DFT results

Formula; Space group; Method; Remark; Result
cubic Mn₃Ga; No. 225; DFT (r2SCAN); not the ground state; net magnetic moment 6.04 μB per formula unit
Mg₂H(BH₄)₃; No. 155; DFT (r2SCAN); -; magnetic moment 0.00 μB per formula unit